First-principles data

We ran r2SCAN on Li5Sc3 [P4/mmm] and found that its conventional cell volume is 178.1 Å³, its number of atoms in the cell is 8 and its volume per atom is 22.26 Å³.

When ferric chloride (FeCl3) [P312] is calculated with rev-vdW-DF2, the conventional cell volume is 543.6 Å³, the number of formula units Z is 6 and the volume per atom is 22.65 Å³.

We ran r²SCAN+rVV10 on K7S18Sc15 [R-3] and found that its conventional cell volume (hexagonal axes) is 3055 Å³ and its number of atoms in the cell is 120.

We ran r2SCAN on Rh8Pd [I4/mmm] and found that its conventional cell volume (18 atoms) is 249.3 Å³.

When SiGe3 [Imm2] is calculated with rev-vdW-DF2, the conventional cell volume is 359.4 Å³, the number of formula units Z is 4 and the volume per atom is 22.46 Å³.

We ran PBE on alpha-bismuth and found that its conventional cell volume (hexagonal axes, 6 atoms) is 221.2 Å³.

We ran PET-OMat-S (machine-learned potential) on N2TaV [P3m1] (remark: doubtful: it relaxed to a cell whose proportions differ from the given one's by over 8%) and found that its conventional cell volume is 48.43 Å³, its number of formula units Z is 1 and its volume per atom is 12.11 Å³.

When CNZr2 [P4/mmm] is calculated with LDA, the conventional cell volume (Z = 1) is 48.15 Å³.

We ran r2SCAN on MnFe2Al3 [P4/mmm] and found that its conventional cell volume is 73.10 Å³ and its number of atoms in the cell is 6.

When BaO9Si4 [P-6c2] is calculated with SevenNet-l3i5 (machine-learned potential), the conventional cell volume (28 atoms) is 355.1 Å³ and the volume per atom is 12.68 Å³.

We ran PBE on In2SeTe [R-3m] and found that its conventional cell volume (hexagonal axes, 12 atoms) is 341.8 Å³.

When ScAm2TaO6 [P21/c] is calculated with r2SCAN, the conventional cell volume (20 atoms) is 261.2 Å³.

We ran r2SCAN on Fe2GeRh2Si3ThY [P4mm] and found that its conventional cell volume (Z = 1) is 167.8 Å³.

When CuK2O2 [I4/mmm] is calculated with SevenNet-0 (machine-learned potential), the conventional cell volume is 203.4 Å³ and the number of atoms in the cell is 10.

When K2O2Pd [Immm] is calculated with TM, the conventional cell volume is 159.8 Å³, the number of formula units Z is 2 and the volume per atom is 15.98 Å³.

We ran LDA on zinc blende GeSn and found that its conventional cell volume is 225.2 Å³, its number of atoms in the cell is 8 and its volume per atom is 28.15 Å³.

We ran HSE06 on PbZn3TeSe3 [Pm] and found that its conventional cell volume is 219.4 Å³, its number of formula units Z is 1 and its volume per atom is 27.43 Å³.

We ran LAK on B19 IrW [Pmma] and found that its conventional cell volume is 60.42 Å³ and its number of atoms in the cell is 4.

When C5Sc2W3 [P6_3/mmc] is calculated with PBE, the conventional cell volume (20 atoms) is 220.0 Å³.

When AuNi2Sn [Fm-3m] is calculated with r2SCAN, the conventional cell volume (Z = 4) is 230.9 Å³ and the volume per atom is 14.43 Å³.

We ran PET-MAD-S 1.6 (machine-learned potential) on Ta2O5 [Pmmn] and found that its conventional cell volume is 193.2 Å³ and its number of atoms in the cell is 14.

When cubic boron arsenide is calculated with r²SCAN+rVV10, the conventional cell volume is 108.9 Å³ and the number of atoms in the cell is 8.

We ran r2SCAN on beta-lead tellurite and found that its conventional cell volume (Z = 4) is 345.2 Å³.

When Co2Ge6Ni [Immm] is calculated with r2SCAN, the conventional cell volume (18 atoms) is 265.9 Å³.